First-principles data

r²SCANh+SOC gives tetragonal PbGe2SSeTe (I4mm) a unit cell volume of 312.5 Å³ and a number of atoms in the cell of 12.
GGA-PBE predicts that Co3PtSi4 (R3) has a unit cell volume (hexagonal axes, Z = 3) of 285.1 Å³.
r²SCAN+D4 predicts that hexagonal Au2Sb3 (P63/mmc) has a unit cell volume (10 atoms) of 251.7 Å³ and a volume per atom of 25.17 Å³.
r²SCAN predicts that rhombohedral Ni3AlSn (R-3m) has a unit cell volume (hexagonal axes) of 384.9 Å³, a number of formula units Z of 6 and a volume per atom of 12.83 Å³.
PBE0 predicts that rhombohedral chromium(III) fluoride (R-3c) has a unit cell volume (hexagonal axes) of 298.8 Å³ and a number of atoms in the cell of 24.
PET-OMat-S (machine-learned potential) predicts that cubic WCo3 (Pm-3m) has a unit cell volume of 46.30 Å³ and a number of atoms in the cell of 4.
r²SCAN predicts that monoclinic Fe4BeSi5 (C2/m) has a unit cell volume (20 atoms) of 202.4 Å³ and a volume per atom of 10.12 Å³.
CHGNet 0.3.0 (machine-learned potential) gives NaVF3 (Imma) a unit cell volume of 265.4 Å³ and a number of atoms in the cell of 20.
GGA-PBEsol predicts that zincblende gallium phosphide has a unit cell volume of 160.6 Å³ and a number of formula units Z of 4.
PBEsol+U gives orthorhombic LiBaSrCuO4 (Pmmm) a unit cell volume of 111.0 Å³ and a number of formula units Z of 1.
rigid-ion Morse (force field) predicts that SnSi2O6 (C2) has a unit cell volume (Z = 2) of 266.8 Å³.
LDA gives YRhIn2 (Cmcm) a unit cell volume of 328.1 Å³ and a number of atoms in the cell of 16.
r²SCAN gives Li2Mn3O(BO3)2 (Cc) a unit cell volume (56 atoms) of 583.0 Å³.
HSE gives tetragonal BaRhGa (P4/nmm) a unit cell volume of 166.4 Å³, a number of formula units Z of 2 and a volume per atom of 27.74 Å³.
PET-OMat-S (machine-learned potential) predicts that tetragonal PtPdSi (P4/nmm) has a unit cell volume (6 atoms) of 94.38 Å³ and a volume per atom of 15.73 Å³.
HSEsol gives RbPb2Cl5 (P21/c) a unit cell volume (Z = 4) of 884.5 Å³ and a volume per atom of 27.64 Å³.
r²SCAN+D3(BJ) predicts that monoclinic WMoSSe3 (Pm) has a unit cell volume of 238.4 Å³ and a number of formula units Z of 2.
r²SCANh predicts that monoclinic K2CdSnTeSeS2 (Cc) has a unit cell volume (Z = 8) of 2048 Å³.
GGA-PBEsol gives orthorhombic K4Na2Li2TeSe3 (Fmm2) a unit cell volume of 1330 Å³ and a number of atoms in the cell of 48.
r²SCAN0 predicts that cubic Ru3Sn7 (Im-3m) has a unit cell volume of 805.2 Å³ and a number of formula units Z of 4.
GGA-PBEsol gives rhombohedral Ti2PtNiGe2 (R3m) a unit cell volume (hexagonal axes, 18 atoms) of 287.0 Å³.
r²SCAN gives In6B (Cm) a unit cell volume (154 atoms) of 3953 Å³.
r²SCAN+U+rVV10 predicts that cubic RbFe2Cl6 (Fm-3m) has a unit cell volume (36 atoms) of 912.2 Å³.
LDA gives tetragonal W3Si2 (P4/mbm) a unit cell volume (10 atoms) of 140.2 Å³.